First-principles data

Formula & Symmetry & Theory & Mean Bader basin volume (Sc) [Å³] & Mean Bader basin volume (Ta) [Å³] & Mean Bader basin volume (P) [Å³] & Mean Bader basin volume (S) [Å³] & Mean Bader basin volume (O) [Å³] \\
\hline
ScTa(PO4)2(SO4) & Cc & r2SCAN meta-GGA & 8.2 & 9.1 & 2.8 & 3.4 & 16.6 \\